DFT results

crystal & symmetry & functional & strain ε of the best symmetry-retaining coincidence lattice with Ge(001) [%] & smallest commensurate supercell area on Ge(001) with at most 2% strain [Å²] & misfit strain for the best simple symmetry-preserving match to Ge(001) [%] & strain ε at the optimal simple lattice match with Ge(001) [%] \\
\hline
GaCu$_{2}$BSe$_{4}$ & I$\bar{4}$, #82 & r²SCAN & 4.4 & 145 & 4.4 & 4.4 \\